Simulation summary

DFT (r2SCAN) predicts that CaHg2CdF8 (#119) has an energy above the convex hull of 2 meV per atom, a cohesive energy of the solid of 3.42 eV/atom, a ρ of 7.10 g/cm3 and a formation enthalpy with spin-orbit coupling of -2.478 eV/atom.

r2SCAN+rVV10 predicts that CsTlThTe3 (P21/m) has an energy above the convex hull of 30 meV per atom, a cohesive energy of the solid of 4.00 eV/atom, a ρ of 6.38 g/cm3 and a formation enthalpy with spin-orbit coupling of -1.155 eV/atom.